Calculated properties

B4H20MgN4Na2 (I41/a, tetragonal) by r²SCAN shifted to the HSE06 gap -> refractive index at long wavelengths 1.56, electronic permittivity 2.42, refractive index at 589 nm 1.57, birefringence at long wavelengths 0.009, birefringence at 589 nm 0.009, Abbe number 52
orthorhombic CoLa2O4 by HSE -> largest spin moment on one atom 2.687 μB; vs experimental value: ordered moment 2.9 μB (for Co)
A15 V3Sn (Pm-3n), Cr substituting for Sn, 1 in 8 by OFR2 -> density of states within about 0.4 eV of the Fermi level 1.232 states/eV per atom
Ti3AlC (100) [Pm-3m]/AgAlO2 (10-10) [P63/mmc] junction by r²SCAN+rVV10 (remark: this method failed a lab check: work of separation) -> work of separation 2.57 J/m²
ordered Mg0.25Zn0.75S (R3m, rhombohedral) by GGA-PBEsol -> formation energy -0.95 eV/atom
normal spinel magnesium orthostannate by the study of doping limits (r²SCAN, against HSE06's band edges) -> p-type doping limit above the valence-band top 1.88 eV, n-type doping limit below the conduction-band bottom -0.85 eV
C12H14N4NiO6 (P-1, triclinic) by HSE -> theoretical band gap 3.43 eV
YGaAl3N5 (Imm2) by revTPSS -> mean electron effective mass 0.30 m_e
PdSnF6 (palladium tin fluoride) (P-31c, trigonal), temperature: 600 K by r²SCAN -> median free path (heat carriers) 9.3 nm, median speed (heat carriers) 2.0 km/s, median lifetime (heat carriers) 4.2 ps
intermetallic Sc2Ru3Ga3 (Pmmm, orthorhombic) by r²SCAN -> unscreened plasma energy of free electrons 3.76 eV, least unscreened plasma energy over polarisations 3.44 eV, lowest plasmon 14.74 eV, sunlight absorbed by an opaque piece 43 %, daylight through a 10 nm film 26 %, width of hyperbolic range 0.00 eV
intermetallic Ti4CoGa3 (P4/mmm, tetragonal) by r²SCAN -> mean Bader basin volume (Ti) 11.4 Å³, mean Bader basin volume (Co) 16.3 Å³, mean Bader basin volume (Ga) 19.2 Å³
Li4Pa3NpTe8 (lithium protactinium neptunium telluride) (R-3m, rhombohedral) by r²SCAN+rVV10 -> cohesive energy 4.34 eV/atom, density 7.13 g/cm³, formation energy with spin-orbit coupling -1.060 eV/atom
La4RuN5 (lanthanum ruthenium nitride) (Immm, orthorhombic), gap: HSE06, wavelength: 248, period: 100, width: 30, height: 150 by Meep, on r²SCAN+rVV10 -> wire-grid extinction ratio at 248 nm 30.0 dB, wire-grid transmittance at 248 nm 46 %
intermetallic Ag2Zn9Al (P4/mmm, tetragonal) by r²SCAN -> nearest neighbours (Ag–Zn) 2.74 Å, nearest neighbours (Zn–Al) 2.74 Å, nearest neighbours (Zn–Zn) 2.74 Å
amorphous Ta2O5-PbO (molar ratio 81.8:18.2) by r²SCAN+rVV10 (remark: a learned potential made the glass) -> electronic dielectric constant 4.33, static dielectric constant 21.3
Ca2Cu4AgGa3 (P-4m2) by r²SCAN -> permittivity at 633 nm (ε1) -15, permittivity at 633 nm (ε2) 8.9
Ta2WPtSe8 (tantalum tungsten platinum selenide) (P3m1, trigonal) by r²SCAN+rVV10 -> theoretical band gap 0.00 eV
FeO10Si4Zn (P4/ncc, tetragonal) by r²SCAN+U -> nearest neighbours (Si–O) 1.61 Å, nearest neighbours (Fe–O) 2.06 Å, nearest neighbours (Zn–O) 2.08 Å
In2GaAs3 (I-4m2), at 600 K by r²SCAN+rVV10 -> median free path (heat carriers) 110 nm, median speed (heat carriers) 2.2 km/s, median lifetime (heat carriers) 48 ps
Y3Ag2Au (P-3m1) by r²SCAN -> nearest neighbours (Y–Ag) 3.08 Å, nearest neighbours (Y–Au) 3.11 Å
Cs2KCr2Br7 (cesium potassium chromium bromide) (I4/mmm, tetragonal) by r²SCAN+U+rVV10 -> site moments (Cr) 3.68 μB
Al2O7Si2 (C2/c, monoclinic) by HSE06, without spin-orbit coupling -> theoretical band gap in the photodiode 7.25 eV
La2AlSn2 (C2/m) by r²SCAN -> mean Bader charge (La) 1.35 e, mean Bader charge (Al) 0.44 e, mean Bader charge (Sn) -1.57 e
Mn3PS8 (R-3m, rhombohedral) by r²SCAN+rVV10 -> vibrational free energy (50 K) 49 meV/atom, vibrational free energy (100 K) 47 meV/atom, vibrational free energy (200 K) 37 meV/atom, vibrational free energy (298 K) 18 meV/atom, vibrational free energy (600 K) -81 meV/atom, vibrational free energy (1000 K) -271 meV/atom
CoAu2In (Pmmm) by LDA -> formation energy 0.03 eV/atom
intermetallic Pd7Au3Zn2 (Fmmm, orthorhombic) by r²SCAN -> mean Bader charge (Pd) -0.07 e, mean Bader charge (Au) -0.26 e, mean Bader charge (Zn) 0.64 e
Cd2Cl4Cs3F3 (Imm2, orthorhombic) by r²SCAN+rVV10 shifted to the HSE06 gap -> onset of direct absorption at 1 per μm 5.24 eV, theoretical onset above band gap 0.54 eV, onset of direct absorption at 10 per μm 6.39 eV, direct absorption at 589 nm 0.00 per μm, efficiency of an ideal solar cell 0.5 μm thick by direct absorption 0.0 %
Mg2CdZnSe4 (magnesium cadmium zinc selenide) (I-42m, tetragonal), Zn monovacancy (V_Zn) by r²SCAN+rVV10 with HSE06 band edges (remark: further charges may be stable) -> unpaired electrons (charge +2) 0.00, unpaired electrons (charge -1) 1, unpaired electrons (charge -2) 0.00
CeMnFeB6 (cerium manganese iron boride) (Imm2, orthorhombic) by r²SCAN -> theoretical band gap 0.00 eV
C2H12Cl4N4O2OsS2 (P-4) by r²SCAN+rVV10 -> electrons per atom (filled shells, N 2p) 4.0, band centre from the valence band top (filled shells, N 2p) -6.28 eV, electrons per atom (filled shells, H 1s) 0.4, band centre from the valence band top (filled shells, H 1s) -8.12 eV, electrons per atom (filled shells, S 3p) 4.1, band centre from the valence band top (filled shells, S 3p) -2.95 eV
Ca2Ag2Ge (calcium silver germanide) (C2/c, monoclinic) by r²SCAN -> volume 22.8 Å³/atom
Ni5O6 (nickel oxide) (C2/m, monoclinic) by r²SCAN+U -> bulk modulus 165 GPa